According to DFT-r2SCAN, the 119Sn Mössbauer spectrum of tetragonal NbPt₆Sn (#123) has an isomer shift (IS) at the Sn site relative to CaSnO₃ or SnO₂ of 1.36 mm/s, a quadrupole splitting ΔE_Q of Sn of -0.13 mm/s, a principal EFG component V_zz at the Sn site of 1.52 ×10²¹ V/m² and a Sn-site field-gradient asymmetry parameter of 0.00.
According to r2SCAN+rVV10, the 119Sn Mössbauer spectrum of Sn(IO3)4 (P-1) has an isomer shift (IS) at the Sn site relative to CaSnO₃ or SnO₂ of 0.02 mm/s, a quadrupole splitting ΔE_Q of Sn of 0.48 mm/s, a principal EFG component V_zz at the Sn site of -5.68 ×10²¹ V/m² and a Sn-site field-gradient asymmetry parameter of 0.35.
According to DFT-r2SCAN, the 119Sn Mössbauer spectrum of monoclinic FeO₆SnW (#15) has an isomer shift (IS) at the Sn site relative to CaSnO₃ or SnO₂ of 0.06 mm/s, a quadrupole splitting ΔE_Q of Sn of -0.13 mm/s, a principal EFG component V_zz at the Sn site of 1.54 ×10²¹ V/m² and a Sn-site field-gradient asymmetry parameter of 0.50.
At the r2SCAN+rVV10 level, the 119Sn Mössbauer spectrum of tetragonal CaCl₆SnSr (#102) shows an isomer shift (IS) at the Sn site relative to CaSnO₃ or SnO₂ of 4.40 mm/s, a quadrupole splitting ΔE_Q of Sn of -0.17 mm/s, a principal EFG component V_zz at the Sn site of 1.96 ×10²¹ V/m² and a Sn-site field-gradient asymmetry parameter of 0.63.